When Fe6NiPtN2 (P4/mmm) (P4/mmm order with 33% unlike pairs) is calculated with DFT (PBEsol), the density of states within about 0.4 eV of the Fermi level is 1.028 states/eV per atom, the spin polarisation near the Fermi level is -45.15 %, the largest spin moment on one atom is 2.434 μB and the energy relative to the Fm-3m order is -3.150 meV/atom. We ran hybrid DFT (HSE06) on tetragonal Rb₃(SO₄)F (#140) and found that its calculated band gap is 7.06 eV. When As substituting for Te in Mg2AgAlTe4 (I-42m) (1 in 20) is calculated with TM, the calculated widest gap near the Fermi level is 1.875 eV and the calculated gap between filled and empty levels is 0.000 eV. We ran DFT (r2SCAN) on orthorhombic BaSr₂H₆ (#71) and found that its calculated least direct gap is 2.09 eV. When Bi2O2Se (I4/mmm) is calculated with BLYP, the calculated least direct gap is 1.13 eV. We ran r2SCAN+rVV10 on cubic FeSi(110)/chalcopyrite AgGaTe₂(110) and found that its work of separation is 1.70 J/m², its shortest distance across is 2.39 Å and its interface dipole is 0.781 eV. We ran DFT (r2SCAN) on tetragonal CaIr₄Si₃ (#123) and found that its permittivity at 633 nm (ε1) is 1.7 and its permittivity at 633 nm (ε2) is 14. When tetragonal NaTaF₆ (#132) (strained +2.25% in shear between [001] and [110]) is calculated with HSE06+BSE, the binding energy of the lowest direct exciton is 3.895 eV, the energy of the lowest bright exciton is 5.821 eV and the refractive index at 589 nm with excitons is 1.528. We ran DFT (r2SCAN) on Al3RhS6 (R-3) and found that its mean Bader charge (Al) is 2.37 e, its mean Bader charge (Rh) is 0.67 e and its mean Bader charge (S) is -1.30 e. When CsTbSiS4 (P212121) (at 600 K) is calculated with r2SCAN+rVV10, the median free path (heat carriers) is 6.3 nm, the median speed (heat carriers) is 1.6 km/s and the median lifetime (heat carriers) is 4.1 ps. We ran r2SCAN with HSE06 band edges on Al on the Zr site in triclinic Hf₇ZrO₁₆ (#2) and found that its emission width at 300 K (electron capture at charge 0) is 0.68 eV. When triclinic LuWO₄ (#2) is calculated with r2SCAN+U, the electronic permittivity is 5.62, the lowest optical vibration is 91 cm⁻¹, the highest vibration at Γ, with the longitudinal shift is 839 cm⁻¹, the largest principal refractive index is 2.67 and the largest principal Born charge of W is 6.92 e.